Simulation summary

[r²SCAN] Y₄PdGa₁₂ (space group Im-3m): magnetic moment = 0.00 μB/formula unit
[r2SCAN+rVV10] AgTi₂Te₄ (space group P-1): net moment = 0.00 μB per formula unit
[LDA] Fe₆NO (space group R-3) (remark: another spin order may be lower): net magnetic moment = 15.78 μB/formula unit
[r2SCAN+U] Mn4Al5Cr3O16 (space group Pm): total spin moment per formula unit = 7.0 μB
[r2SCAN+rVV10] Zr₆Co₂₃ (space group Fm-3m): total spin moment = 33.06 μB/formula unit
[PBE] BaFe₂SnO₆ (space group R3): net moment = 0.00 μB per formula unit
[PBE+U] Gd2Pd2Cd (space group P4/mbm) (remark: other calculations of this phase find no net moment): magnetic moment = 15.0 μB per formula unit
[r²SCAN] TiNbCo₄ (space group P4₁22) (remark: doubtful; another spin order may be lower): net moment = 5.26 μB/formula unit
[PBE] V₆As₃P (space group Cmc2₁): magnetic moment = 0.00 μB per formula unit
[LDA] AlMnPd₆ (space group P4/mmm): net magnetic moment = 3.93 μB per formula unit
[PBEsol+SOC] TiAlCo₄ (space group F-43m): net moment = 2.93 μB per formula unit
[r2SCAN+rVV10] Ta₂PdSe₆ (space group Cc): magnetic moment = 0.00 μB/formula unit